Calculated properties

DFT (r2SCAN) predicts that an Al2CaS2Se2(011) slab (#66) (terminated by SeS over Al) has a surface energy of 0.21 J/m².
r2SCAN+rVV10 predicts that RbTbTe3Zn (#63) has a distance to the next valence band of 0.10 eV.
r2SCAN shifted to the HSE06 gap predicts that beta-iron disilicide has a theoretical onset above band gap of 0.28 eV, an onset of direct absorption at 10 per μm of 2.02 eV, a direct absorption at 589 nm of 19 per μm and an efficiency of an ideal solar cell 0.5 μm thick by direct absorption of 21.0 %.
DFT (r2SCAN) predicts that Al2Ga8Zn (#123) has a quadrupole coupling size (Al) of 0.232 MHz and a highest NQR line (Al) of 0.070 MHz.
r2SCAN+rVV10 predicts that Ge2Te3 (P-31m) (at 300 K) has a frequency below which heat is carried (50%) of 30 cm-1 and a frequency below which heat is carried (90%) of 62 cm-1.
DFT (r2SCAN) gives BaCa2In6O12 (#174) a rms displacement at 298 K (O, c) of 0.074 Å and a rms displacement at 298 K (O, perpendicular to c) of 0.083 Å.
DFT (r2SCAN) gives RbKAuAs (Amm2) a volume of 31.3 Å³ per atom.
DFT (r2SCAN) gives GeLaNRu (#129) a resistivity times mean free path along worst axis of 62.4 ×10⁻¹⁶ Ω m².
DFT (LDA) gives AtTe (#2) a volume of 47.0 Å³ per atom.
r2SCAN+U predicts that CrO6PrTe (#163) has a vibrational free energy (50 K) of 72 meV/atom, a vibrational free energy (100 K) of 70 meV/atom, a vibrational free energy (200 K) of 62 meV/atom, a vibrational free energy (298 K) of 47 meV/atom, a vibrational free energy (600 K) of -35 meV/atom and a vibrational free energy (1000 K) of -197 meV/atom.
DFT (r2SCAN) predicts that AgF8Fr2 (#139) has a nearest neighbours (F–F) of 1.44 Å, a nearest neighbours (Ag–F) of 1.92 Å and a nearest neighbours (Fr–F) of 3.28 Å.
DFT (r2SCAN) predicts that FeGe4Pt3Y2 (#115) has a states at the Fermi level of 0.44 per eV per atom.
DFT (r2SCAN) gives OScY2Zr (#123) a permittivity at 633 nm (ε1) of -3.4 and a permittivity at 633 nm (ε2) of 21.
DFT (r2SCAN) gives Ge3O12Sr3Y2 (#230) an electron Frohlich coupling of 2.05, an electron polaron binding of 128 meV, an electron polaron mass of 0.63 m_e and a mean longitudinal polar phonon of 61 meV.
hybrid DFT (HSE06) predicts that a BiIn2Sb(110) slab (#122) (4.7 Å film) has a theoretical smallest direct gap of 1.750 eV.
r2SCAN+rVV10 predicts that SeTeV (#12) has a bulk modulus of 34 GPa.
DFT (r2SCAN) predicts that La2AgAl3 (P63/mmc) has an interband ε2 (0.5 eV) of 60, an interband ε2 (0.75 eV) of 55, an interband ε2 (1 eV) of 39, an interband ε2 (1.25 eV) of 37, an interband ε2 (1.5 eV) of 26 and an interband ε2 (2 eV) of 27.
DFT (r2SCAN) predicts that AsGeHf2 (#123) has a colour CIELAB (L*) of 72, a colour CIELAB (a*) of -2, a colour CIELAB (b*) of -2 and a colour CIELAB (C*) of 3.
DFT (r2SCAN) predicts that INaO6Sr2 (#14) has a highest phonon frequency of 748 cm-1, a highest longitudinal phonon frequency at gamma of 748 cm-1, a mean phonon frequency of 335 cm-1, a Debye temperature of the mean phonon frequency of 643 K, a widest phonon gap of 125 cm-1 and a zero point energy of 62.3 meV/atom.
DFT (r2SCAN) predicts that CaNb3S6 (#182) (remark: metallic, and in good metals electrons carry most of the heat) has a bulk over shear modulus of 1.56, a longitudinal sound speed of 5.54 km/s, a transverse sound speed of 3.25 km/s, a mean sound speed of 3.61 km/s, a Debye temperature of 389 K and a minimum lattice thermal conductivity of 0.88 W/(m K).
DFT (r2SCAN) gives a MoO6Ta2(100) slab (#12) (terminated by Mo over O) a surface energy of 1.10 J/m².
r2SCAN with HSE06 band edges predicts that the Pb vacancy (V_Pb) in O7PbTi3 (#11) (in the growth that favours it most) has a formation energy with Fermi level at valence band top (charge +3) of 1.89 eV, a formation energy with Fermi level at valence band top (charge +2) of 1.91 eV and a formation energy with Fermi level at valence band top (charge -2) of 4.17 eV.
DFT (PBEsol) gives ordered Cs2MgPbAs0.5P1.5 (#42) a density of states within about 0.4 eV of the Fermi level of 0.218 states/eV per atom and an energy of mixing from Cs2MgPbP2 and Cs2MgPbAs2 in the P-4m2 structure of 0.180 meV/atom.
r2SCAN+rVV10 predicts that glassy (ZrO2)0.54(HfO2)0.27(TiO2)0.19 (remark: a learned potential made the glass) has a Cahill-Pohl minimum thermal conductivity at 300 K of 1.0 W/(m K), a Cahill-Pohl minimum thermal conductivity at high temperature of 1.2 W/(m K), a longitudinal speed of sound of 5.74 km/s and a transverse speed of sound of 2.93 km/s.
r2SCAN+rVV10 gives an As2B4PSb(11-20) slab (#160) (3.4 Å film) a surface ionization energy of 5.57 eV.
DFT (r2SCAN) predicts that CrRh5Sc6 (#71) has a net magnetic moment of 0.00 μB per atom.
r2SCAN+rVV10 shifted to the HSE06 gap predicts that Na3ScTe6Y2 (#12) has a refractive index at long wavelengths of 2.65, an electronic permittivity of 7.00, a refractive index at 589 nm of 3.05, a birefringence at long wavelengths of 0.191, a birefringence at 589 nm of 0.396 and an onset of direct absorption at 1 per μm of 2.41 eV.
DFT (r2SCAN) predicts that Ca2PtSi2 (#127) has a volume of 19.8 Å³ per atom.
DFT (r2SCAN) gives RuTi2Zr (#123) a unscreened plasma energy of free electrons of 4.39 eV, a least unscreened plasma energy over polarisations of 3.67 eV, a lowest plasmon of 9.96 eV, a sunlight absorbed by an opaque piece of 40 %, a daylight through a 10 nm film of 17 % and a width of hyperbolic range of 0.00 eV.
DFT (r2SCAN) gives BiCu4Sb3Sr2 (#115) a states at Fermi level with spin-orbit coupling of 0.31 per eV per atom.
DFT (r2SCAN) predicts that Zr2CN (R-3m) has a formation energy of -1.53 eV per atom.
r2SCAN+rVV10 gives Sr3Bi2Se6 (R-3m) a bulk modulus of 39 GPa.